Computed values

Ti5NbCo6 (No. 71) / r2SCAN / occupation n_3d per Ti atom: 2.9 / Ti 3d-band center vs. EF (occupied states): -2.28 eV / occupation n_4d per Nb atom: 4.5 / Nb 4d-band center vs. EF (occupied states): -2.57 eV / occupation n_3d per Co atom: 7.8 / Co 3d-band center vs. EF (occupied states): -2.62 eV
C16H14O4 (No. 2) / r2SCAN+rVV10 / occupation n_2p per C atom: 2.7 / centroid of the occupied C 2p PDOS (E_VBM = 0): -5.13 eV / occupation n_1s per H atom: 0.7 / centroid of the occupied H 1s PDOS (E_VBM = 0): -5.78 eV / occupation n_2p per O atom: 4.6 / centroid of the occupied O 2p PDOS (E_VBM = 0): -4.54 eV